Calculated properties

| Crystal | Space group | Case | Functional | Average surface formation energy [J m⁻²] | Mean tensile surface stress averaged over in-plane directions [N/m] |
|---|---|---|---|---|---|
| Zr5Pt3 | P63/mcm | (10-10) surface, ending in ZrPt over Zr and, on the other side, ending in Zr over Zr and Pt | r2SCAN | 1.83 | 1.2 |
| Ca4PdGa3 | Pmm2 | (010)-oriented surface, Ca2Ga2-terminated, with Ca2PdGa beneath and, on the other side, Ca2PdGa-terminated, with Ca2Ga2 beneath | r2SCAN | 0.92 | 0.4 |